DFT results

1. MoNTa [P4/nmm]: GGA-PBEsol formation energy -0.91 eV per atom
2. KSnZn [P6_3/mmc]: r2SCAN+rVV10, from the Fermi surface mean intraband plasma frequency 3.98 eV
3. Ce2O6U [P-3m1]: r²SCAN average volume per atom 13.6 Å3/atom
4. La2MgP2 [I4/mmm]: r²SCAN total magnetic moment per atom 0.00 Bohr magnetons per atom
5. Be2Ta3 [P4/mbm]: r²SCAN bulk modulus B0 195 GPa
6. N3NbS3Ta2 [P-1]: r²SCAN m*_DOS,e 1.88 m₀, electron effective mass in the lightest direction 0.27 m₀, maximum directional electron effective mass 27.14 m₀, energy separation to the next conduction band at the CBM 0.19 eV, density of states effective mass of holes mdh 0.49 m₀, effective hole mass mh* along the direction of smallest mass 0.14 m₀
7. GaIr2Nb [P6_3/mmc]: GGA-PBE density 14.04 g/cc, formation energy ΔEcp relative to the most competing phases 50 meV atom⁻¹, cohesive energy Ec 6.55 eV per atom, electronic DOS g(EF) 0.54 per eV per atom
8. cubic Laves phase YCo2 [Fd-3m]: r²SCAN density 7.44 g/cc, cohesive energy Ec 4.61 eV per atom, electronic DOS g(EF) 1.05 per eV per atom